Simulation summary

DFT (r2SCAN) gives AlB4Nb (space group P6/mmm) a line resistivity at 8 nm linewidth and 300 K (square cross-section, r2SCAN) of 26.1 μΩ cm. DFT (LDA) predicts that MgNi2Sn (space group Fm-3m) has a density of states within about 0.2 eV of the Fermi energy of 0.466 states/eV per atom and an avg. Fermi velocity vF of 6.835 10⁵ m/s.